DFT results

Compound  Symmetry  System  Functional  Remark  Result
AgHf₆Sb₂(10-10)  P-62m  13.3 Å slab  HSE  -  D(E) averaged from about 0.2 eV below to about 0.2 eV above E_F 0.617 states/eV per atom
AgCsPSe₃  P2₁/c  neutral selenium monovacancy (site 3 of 3), 24-atom cell, μ_i = μ_i(pure element)  HSE  doubtful: it includes the strain energy of another functional's geometry  energy of formation 0.81 eV
lead(II) oxide  Pnma  (100) plane strained biaxially by -1%  r2SCAN+rVV10  -  frequency of the lowest Γ-point optical mode (negative values denote imaginary frequencies) 16.30 cm^-1
cubic La₂Hf₂O₇(110) deposited on orthorhombic Sb₂S₃(100)  -  -  r2SCAN+rVV10 with HSE06 band edges  -  valence band lineup (La₂Hf₂O₇ measured from Sb₂S₃) -1.77 eV; conduction band lineup (La₂Hf₂O₇ measured from Sb₂S₃) 2.35 eV
Pt₂PdV  P4/mmm  -  r2SCAN + spin-orbit coupling  -  orbital magnetic moment of vanadium with spins along c -0.021 μ_B; orbital magnetic moment of platinum with spins along c 0.062 μ_B; orbital magnetic moment of vanadium with spins along the a axis 0.003 μ_B; orbital magnetic moment of platinum with spins along the a axis 0.061 μ_B
cubic yttrium oxide  Ia-3  complex of nitrogen incorporated on the oxygen sublattice and an yttrium monovacancy  HSE  N_O–v_Y(-4) may not be converged  pairing energy (positive if bound) for (N_O–V_Y) (q = -4) formed from N_O (q = -1) + V_Y (q = -3) -1.55 eV
SnGa₄Pd₃La₂  P-4m2  -  r²SCAN  -  bulk modulus B 98 GPa
V₃Zn₂O₈  R-3m  -  r2SCAN+U  -  electron effective mass m* 8.50 m₀
Y₃CeNa₄S₈  R-3m  -  r²SCAN  -  local magnetic moment on Ce 0.99 μ_B
FeSnMgF₆(100)  C2  10.5 Å slab  r2SCAN+rVV10  -  net magnetic moment μ 0.44 Bohr magnetons per atom
Ga₂AgSc₂  P4/mbm  neutral scandium monovacancy, 30 atoms per supercell  r2SCAN+D3(BJ)  -  D(E) averaged from about 0.4 eV below to about 0.4 eV above E_F 0.618 states/eV per atom
PbCdYb₂  Fm-3m  -  r²SCAN  -  unscreened Drude plasma frequency ħω_p 3.33 eV; lowest-energy plasmon 9.41 eV; −ε′/ε″ (633 nm) 0.24; solar-weighted absorptance of an optically thick sample 38 %; visible light transmittance of a 10 nm film 24 %; average interband ε₂ between 800 and 2500 nm 40
RhPt6Ag  P4/mmm  -  r2SCAN + spin-orbit coupling  -  spin-only magnetisation 0.29 T
MnTlK₂Cl₈  P-1  -  r2SCAN+U+rVV10  -  local magnetic moment on Mn 3.75 μ_B
ZrTaSi  P4/nmm  -  HSE  -  average volume per atom 18.1 Å³ per atom
In₅Y₂Ge  Pmmm  -  r²SCAN  -  free-carrier plasma frequency 5.47 eV; root-mean-square Fermi velocity 8.44 ×10⁵ m/s; bulk resistivity × electron mean free path 15.2 ×10⁻¹⁶ Ω m²; lowest Drude plasma frequency 5.20 eV; maximum plasma frequency 5.68 eV; resistivity × MFP along the best axis 13.7 ×10⁻¹⁶ Ω m²